compound	symmetry	theory	result
zinc-blende SiGe	-	PET-OMat-S (machine-learned potential)	volume of the conventional unit cell 175.6 Å³; number of formula units Z 4
TaS2H	R3m	rVV10	volume of the conventional unit cell (hexagonal axes) 186.1 Å³; number of atoms in the cell 12
Ti3Mo3B4	No. 38	r2SCAN meta-GGA	conventional cell volume (Z = 2) 227.2 Å³
Pt2AgIn4	No. 166	r2SCAN meta-GGA	volume of the unit cell (hexagonal axes, 21 atoms) 462.6 Å³; volume per atom 22.03 Å³
SnTeO5	No. 38	SevenNet-l3i5 (machine-learned potential)	unit cell volume (14 atoms) 204.7 Å³
In3Ga3S3Te2Se	No. 157	PET-OMat-S+D3(BJ) (machine-learned potential)	unit-cell volume 322.6 Å³; number of atoms in the cell 12
LuCo2Ge2	I4/mmm	HISS	volume of the conventional unit cell 148.1 Å³; number of formula units Z 2
Ni4Si3Ge	No. 6	DFT (PBEsol)	cell volume (8 atoms) 97.17 Å³